Computed values

CuAuS (space group Cmcm) by r2SCAN => rms displacement along one axis at 0 K (Cu) 0.056 Å, rms displacement along one axis at 0 K (Au) 0.041 Å, rms displacement along one axis at 0 K (S) 0.053 Å
monoclinic HgMg₂Te₃ (space group Cc, No. 9) by a photodiode's simulation (drift-diffusion, with HSE06's gap and carriers and r²SCAN's spectrum) (remark: for evenly absorbed light, since the calculation absorbs none) => photodiode bandwidth 7.95 GHz, saturation current density 2531.5 A/cm²
rhombohedral Tl₃KRb₄Br₈ (space group R3̄m, No. 166) by r²SCAN+rVV10 shifted to the HSE06 gap => refractive index at long wavelengths 1.80, electronic permittivity 3.26, refractive index at 589 nm 1.85, birefringence at long wavelengths 0.008, birefringence at 589 nm 0.009, Abbe number 23
HfNb5 (space group Cmmm), at 7.5 GPa by HISS => calculated band gap 0.00 eV